Simulation summary

* NaPmSe₂ (space group R3̄m): HSE06 hybrid DFT (remark: 4f levels left out) calculated lowest direct bandgap 3.39 eV
* LiOH·H₂O (space group C2/m): r²SCAN+rVV10 minimum oxygen–hydrogen bond distance d_min 0.97 Å, minimum lithium–oxygen bond distance d_min 1.95 Å
* Y₂VPO₈ (space group I4̄m2): r2SCAN meta-GGA (remark: without LO-TO splitting) ω_max(Γ) 1031 1/cm
* CsBe2AcF8 (space group R-3): r2SCAN meta-GGA energy separation between the two highest valence bands 0.00 eV
* TiV₂MoO₆ (space group R3): r²SCAN+U volume 10.7 A^3/atom
* AgGaSeTe (space group Cc), under 1.5 GPa pressure: MACE-MPA-0 (machine-learned potential) volume 27.7 A^3/atom
* NiIn₄C₂ (space group P3̄): r2SCAN meta-GGA ρ 6.64 g/cc, energy above the lowest-energy combination of other phases 35 meV/atom, Fermi-level density of states 0.30 per eV per atom
* Ag₆Au₃Sn (space group P2₁/m): r2SCAN meta-GGA density of states at the Fermi level with spin-orbit coupling 0.28 per eV per atom
* Lu₃Si₅/InAlP₂ (001) metal-semiconductor junction: r2SCAN meta-GGA interfacial energy γ 0.36 J/m²
* AgNb2Te4 (space group Pm): r²SCAN+rVV10 bulk modulus B 56 GPa
* NaFeS₂ (space group I4/mcm): r2SCAN meta-GGA net magnetization 0.00 μ_B/atom
* AgSb₂ (space group P3̄m1): r²SCAN+rVV10 formation energy 0.12 eV per atom
* FeCoPtAu5 (space group Pmm2): DFT (PBEsol) formation energy 0.13 eV per atom
* SrCu₂(SeO₃)₂Cl₂ (space group P2₁): r²SCAN+U average Bader charge of Sr 1.69 e, average Bader charge of Cu 1.22 e, average Bader charge of Se 2.09 e, average Bader charge of Cl -0.72 e, average Bader charge of O -1.15 e
* La2PdPt3Sn2 (space group P3m1): r2SCAN meta-GGA interband part of Im ε(ω) at a photon energy of 0.5 eV 50, interband part of Im ε(ω) at a photon energy of 0.75 eV 28, interband part of Im ε(ω) at a photon energy of 1 eV 18, interband part of Im ε(ω) at a photon energy of 1.25 eV 11, interband part of Im ε(ω) at a photon energy of 1.5 eV 8.6, interband part of Im ε(ω) at a photon energy of 2 eV 7.8
* Ba₂Ta₂Se₂OF₂ (space group I4/mmm): HSE06 hybrid DFT calculated VBM–CBM gap 0.00 eV
* fcc Pd (100)/tetragonal YSi₂ (001) interface: r²SCAN+rVV10 W_sep 5.38 J/m², shortest distance across the interface 2.33 Å, V_CPD 0.69 eV
* LaCdAsO (space group P4/nmm): r²SCAN shifted to the HSE06 gap calculated absorption onset energy minus bandgap 0.05 eV, photon energy at which the direct absorption coefficient reaches 10 μm⁻¹ 2.52 eV, direct-transition absorption coefficient α(589 nm) 2.5 per μm, ideal solar conversion efficiency of a 0.5 micron thick PV cell without phonon-assisted absorption 23.7 %
* ullmannite-type PdSbS (space group P2₁3): r2SCAN meta-GGA (remark: without LO-TO splitting) ω_max(Γ) 288 1/cm
* Mg3Co3Si8 (space group F-43m): r2SCAN meta-GGA principal component of the electric field gradient at the cobalt site 2.38 ×10²¹ V/m², Co quadrupolar asymmetry parameter η_Q 0.02, abs(C_Q) for Co 24.2 MHz, frequency of the uppermost Co NQR line 5.19 MHz
* BaₓCa₁₋ₓF₂ (x = 0.257) (space group Fm3̄m), randomly mixed alloy: HSE06 hybrid DFT calculated SOC-corrected band gap 8.85 eV
* W₄Mo₅Cr (space group P4/mmm): r2SCAN meta-GGA plasma frequency 6.76 eV, Fermi velocity v_F (rms) 7.35 ×10⁵ m/s, ρ_0λ product 8.50 ×10⁻¹⁶ Ω m², smallest intraband plasma frequency 6.59 eV, ħω_p (max) 6.85 eV, product of bulk resistivity and mean free path (ρ_0λ) along the optimal axis 8.32 ×10⁻¹⁶ Ω m²
* CeSiO4 (space group I41/amd), holes: r²SCAN+SOC S (300 K, doping 1e+18 cm⁻³) 753 μV/K, S (300 K, doping 1e+19 cm⁻³) 555 μV/K, S (300 K, doping 1e+20 cm⁻³) 356 μV/K, S (300 K, doping 1e+21 cm⁻³) 161 μV/K
* gamma-MnSe: HSE06 hybrid DFT (remark: not the ground state) largest atomic spin magnetic moment 4.556 μB